Calculated properties

[r²SCAN] InV4GeN2 (P-6m2): magnetization = 0.049 T, P(EF) = 1 %
[r2SCAN+U] neptunium tin chloride (NpSnCl6) (R-3): magnetization = 0.14 T
[r2SCAN+rVV10] lithium plutonium bromide (LiPuBr3) (P21/m): magnetization = 0.48 T
[r2SCAN+U] potassium cobalt actinium fluoride (K2Co3AcF12) (R-3): magnetization = 0.43 T, P(EF) = -100 %